We ran r2SCAN+rVV10, for the best-conducting or the mean polarisation on LiBaBiTe (#139) and found that its energy of the lowest plasmon for the best-conducting or the mean polarisation is 2.13 eV.
We ran rev-vdW-DF2 on an atomically thin sheet of HfSeTe (#156) (thickness 1 layer) and found that its cleavage energy is 0.36 J/m².
We ran r²SCAN on Nb2Pd3Se8 (#55) and found that its density is 6.19 g/cm³, its energy above competing phases is -44 meV/atom and its cohesive energy is 4.22 eV/atom.
When Si3P2 (#12) is calculated with HSE, the theoretical band gap is 1.57 eV.
We ran GGA-PBEsol on BaSrTiO4 (#107) and found that its shear modulus (Hill average) is 63.72 GPa, its Young's modulus (Hill average) is 163.2 GPa, its elastic constant C11 is 235.4 GPa, its elastic constant C12 is 75.25 GPa and its elastic constant C13 is 74.39 GPa.
When an atomically thin sheet of 4H-niobium diselenide (#187) (2-layer) is calculated with PBE+D3(BJ), the cleavage energy is 0.63 J/m².
We ran r²SCAN on Sc3Ti2N5 (#139) and found that its net moment is 0.00 μB per atom.
We ran PBE+D3 on rock-salt lanthanum phosphide and found that its density of states within about 0.2 eV of the Fermi level is 0.093 states/eV per atom.